Simulation summary

Q: What does PBEsol give for YVO4 (I41/amd)?
A: The unit cell volume (Z = 4) is 315.3 Å³ and the volume per atom is 13.14 Å³.

Q: What does r2SCAN give for B3 V2 (Cmcm)?
A: The unit cell volume is 164.6 Å³ and the number of atoms in the cell is 20.

Q: What does PET-OMat-S (machine-learned potential) give for Ca4 Ge3 Si5 (R3m)?
A: The unit cell volume (hexagonal axes) is 837.9 Å³ and the number of formula units Z is 3.

Task: estimate the r2SCAN result for Cr1 Fe1 Ni3 Pd1 (R3m) (remark: not the ground state).
Answer: unit cell volume (hexagonal axes, Z = 3) 223.1 Å³